Simulation summary

Crystal & Symmetry & System & Functional & Sommerfeld coefficient γ [mJ/(mol K²)] \\
\hline
TiPtAu & - & (001) film, about 8 Å thick (on the ordered crystal's own axes), with Zn for the outermost Au & PBEsol+DMFT & 4.980 \\
PtRhMo$_2$ & Pmmm & - & PBEsol+DMFT & 8.196 \\